First-principles data

PbLuS2 [R-3m] by DFT (r2SCAN) -> unit cell volume (hexagonal axes, 12 atoms) 297.5 Å³
kawazulite (Bi2Te2Se) by r²SCAN+D4 -> unit cell volume (hexagonal axes, 15 atoms) 501.1 Å³
Ba2PdO2F2 [I4/mmm] by DFT (r2SCAN) -> unit cell volume 242.5 Å³, number of formula units Z 2, volume per atom 17.32 Å³
rhombohedral La2RuLi3 [No. 166] by DFT (r2SCAN) -> cell volume V (hexagonal axes, Z = 3) 386.2 Å³
monoclinic Ga4SeS3 [No. 8] by HSE06+D3(BJ) -> volume of the conventional unit cell 344.0 Å³, number of formula units Z 2
tetragonal LiBaCdInSe4 [No. 82] by DFT (r2SCAN) -> volume of the unit cell 450.7 Å³, number of atoms in the cell 16
CuPt-ordered InGaP2 [R3m] by DFT-PBE -> volume of the unit cell (hexagonal axes) 283.5 Å³, number of formula units Z 3, volume per atom 23.62 Å³
ScZrAu2Si2 [P-6m2] by DFT (r2SCAN) -> unit cell volume 105.2 Å³, number of atoms in the cell 6
monoclinic La2CuAgPt4Zn4 [No. 10] by DFT-PBEsol -> cell volume V (Z = 1) 210.6 Å³
Ru3Ga [P63/mmc] by DFT (r2SCAN) -> volume of the conventional unit cell 110.7 Å³, number of atoms in the cell 8
C19H16CrO3Si [P-1] by r²SCAN+rVV10 -> conventional cell volume (80 atoms) 846.4 Å³
rhombohedral In3Ga2P2Bi3 [No. 160] by DFT (r2SCAN) -> unit cell volume (hexagonal axes, Z = 3) 920.4 Å³, volume per atom 30.68 Å³